Computed values

* Si0.625Ge0.375/Si0.46875Ge0.53125 heterojunction, strained to Si0.25Ge0.75 (001): HSE06+SOC conduction band offset Ec(second layer) − Ec(first layer) 0.151 eV, valence band offset Ev(first layer) − Ev(second layer) -0.0800 eV, computed Eg(first layer) 0.765 eV, computed Eg(second layer) 0.836 eV
* Pt2Rh (space group I4/mmm): r²SCAN DOS(EF) (with SOC) 1.16 per eV per atom, cohesive energy Ec including the spin-orbit interaction 5.21 eV/atom
* MoSrF7 (space group P21): r2SCAN+U modulus of elasticity in shear 27.9 GPa, tensile modulus 72.3 GPa, Poisson's ratio ν 0.30, crystallographic density Dx 4.52 g/cm^3, incompressibility K 58.6 GPa, universal anisotropy index (5G_V/GR + KV/KR − 6) 0.41
* Cu7Ni (space group I4/mmm): LAK D(E) averaged from about 0.2 eV below to about 0.2 eV above EF 0.361 states/eV per atom
* Sr2P2S6·10H2O (space group P-1): r2SCAN+rVV10 modulus of elasticity in shear 10.4 GPa, tensile modulus 27.7 GPa, Poisson's ratio ν 0.34, crystallographic density Dx 2.20 g/cm^3, incompressibility K 27.4 GPa, universal anisotropy index (5G_V/GR + KV/KR − 6) 1.4
* Ni3Zr2Sc (space group P4/mmm): r²SCAN partial DOS of Sc 3d states at EF per eV and Sc atom 0.71, partial DOS of Zr 4d states at EF per eV and Zr atom 1.13, partial DOS of Ni 3d states at EF per eV and Ni atom 0.59
* ZnO, S–Li complex (SO–LiZn): HSE06 (remark: shallow levels aren't counted) most negative thermodynamically stable charge state -1 e
* Mg3BiN (space group Pm-3m), Co on Mg's site: r2SCAN with HSE06 band edges zero-phonon line for hole capture in charge state -1 0.84 eV, relaxation energy E_rel (hole capture, initial charge -1) 0.27 eV, average phonon energy for hole capture in charge state -1 42 meV, lower limit of the Huang-Rhys parameter for hole capture at q = -1 6.5, classical energy barrier for hole capture by multiphonon emission at charge -1 0.30 eV, photoluminescence peak energy for radiative recombination of a valence-band hole with the defect in charge state -1 0.57 eV
* ZrHf2O6 (space group P42/mnm), (110) facet: r²SCAN surface energy 1.32 J/m^2
* NbNiB2 (space group Pnma): G0W0@r2SCAN G0W0 electron lifetime at 2 eV 8.0 fs, mean free path for inelastic scattering of 2 eV electrons at the G0W0 level 3.01 nm, mean free path for inelastic scattering of 5 eV electrons at the G0W0 level 0.7 nm, hot-hole lifetime at 2 eV (G0W0) 4.6 fs, G0W0 hole inelastic mean free path at 2 eV 0.8 nm
* CdTl2Cl2F2 (space group I4/mmm): r²SCAN convex hull distance ΔE_hull 0.0 meV atom⁻¹, energy of cohesion 3.11 eV/atom, crystallographic density Dx 6.47 g/cm^3, E_form (SOC) -1.690 eV/atom
* AgCuCrF6 (space group C2/c), at 300 K: r2SCAN+U frequency at 50% cumulative lattice thermal conductivity for 100 nm grains 50 cm-1, frequency at 90% cumulative lattice thermal conductivity for 100 nm grains 207 cm-1
* MgSi16O32 (space group P2/m): r²SCAN Vzz at the Mg nucleus -0.023 ×10²¹ V/m², EFG asymmetry parameter η at the Mg site 0.34, Mg quadrupolar coupling magnitude 0.112 MHz, maximum magnesium nuclear quadrupole resonance (NQR) frequency 0.033 MHz
* SnCuTeO6 (space group C2/c): r²SCAN formation energy -1.16 eV/atom
* SnTeS4, 2D form: HISS+SOC ionisation energy 6.61 eV
* Eu2Os2Si2B (space group C2/m): r²SCAN closest Os–B contact distance 1.97 angstrom, closest Os–Si contact distance 2.39 angstrom, closest Eu–B contact distance 2.80 angstrom